First-principles data

crystal & symmetry & functional & result & experiment \\
\hline
Tl$_2$HgZrCl$_6$ & R3, No. 146 & r2SCAN+rVV10 shifted to the HSE06 gap & refractive index at long wavelengths 1.97; electronic permittivity 3.87; refractive index at 589 nm 2.05; birefringence at long wavelengths 0.072; birefringence at 589 nm 0.086; Abbe number 16 & - \\
Li$_4$MnRhO$_6$ & C2, No. 5 & r2SCAN+U shifted to the HSE06 gap & refractive index at long wavelengths 2.35; electronic permittivity 5.53; refractive index at 589 nm 2.62; birefringence at long wavelengths 0.246; birefringence at 589 nm 0.399; onset of direct absorption at 1 per μm 1.72 eV & - \\
barium pyrovanadate (Ba$_2$V$_2$O$_7$) & P-1, No. 2 & r2SCAN shifted to the HSE06 gap & refractive index at long wavelengths 1.96; electronic permittivity 3.82; refractive index at 589 nm 2.00; birefringence at long wavelengths 0.061; birefringence at 589 nm 0.068; Abbe number 28 & - \\
KC$_3$O$_4$N$_5$ & P2$_1$/c, No. 14 & r2SCAN shifted to the HSE06 gap & refractive index at long wavelengths 1.96; electronic permittivity 3.82; refractive index at 589 nm 2.18; birefringence at long wavelengths 0.286; birefringence at 589 nm 0.482; onset of direct absorption at 1 per μm 2.61 eV & - \\
Na$_2$Ba$_2$BiSb & P-6m2, No. 187 & r2SCAN shifted to the HSE06 gap + spin-orbit coupling & refractive index at long wavelengths 3.12; electronic permittivity 9.71; refractive index at 589 nm 3.54; birefringence at long wavelengths 0.058; birefringence at 589 nm 0.131; onset of direct absorption at 1 per μm 1.00 eV & - \\
CsAgHfCl$_6$ & P-31c, No. 163 & r2SCAN+rVV10 shifted to the HSE06 gap & refractive index at long wavelengths 1.69; electronic permittivity 2.87; refractive index at 589 nm 1.72; birefringence at long wavelengths 0.018; birefringence at 589 nm 0.023; Abbe number 33 & - \\
BiCrF6 & R-3 & r2SCAN+U shifted to the HSE06 gap & refractive index at long wavelengths 1.64; electronic permittivity 2.68; refractive index at 589 nm 1.66; birefringence at long wavelengths 0.014; birefringence at 589 nm 0.016; Abbe number 45 & - \\
ordered Mg$_{0.2}$Cd$_{0.8}$Te & R3m, No. 160 & r2SCAN+rVV10 shifted to the HSE06 gap & refractive index at long wavelengths 2.59; electronic permittivity 6.70; refractive index at 589 nm 2.92; birefringence at long wavelengths 0.008; birefringence at 589 nm 0.011; onset of direct absorption at 1 per μm 1.84 eV & - \\
LiMgCrO$_4$ & Cmcm, No. 63 & r2SCAN+U shifted to the HSE06 gap & refractive index at long wavelengths 1.96; electronic permittivity 3.84; refractive index at 589 nm 2.02; birefringence at long wavelengths 0.147; birefringence at 589 nm 0.164; onset of direct absorption at 1 per μm 4.06 eV & - \\
potassium tetrasilicate wadeite & - & r2SCAN shifted to the HSE06 gap & refractive index at long wavelengths 1.60; electronic permittivity 2.56; refractive index at 589 nm 1.61; birefringence at long wavelengths 0.017; birefringence at 589 nm 0.018; Abbe number 86 & K2Si4O9 (amorphous): refractive index = 1.495 (at 589 nm) \\
Fe$_2$O(BO$_3$) warwickite & P2$_1$/c, No. 14 & r2SCAN+U shifted to the HSE06 gap & refractive index at long wavelengths 2.14; electronic permittivity 4.59; refractive index at 589 nm 2.21; birefringence at long wavelengths 0.130; birefringence at 589 nm 0.099; onset of direct absorption at 1 per μm 1.40 eV & - \\
Cs2Pa3ReO12 & R-3m & r2SCAN shifted to the HSE06 gap + spin-orbit coupling & refractive index at long wavelengths 2.02; electronic permittivity 4.07; refractive index at 589 nm 2.10; birefringence at long wavelengths 0.014; birefringence at 589 nm 0.000; Abbe number 14 & - \\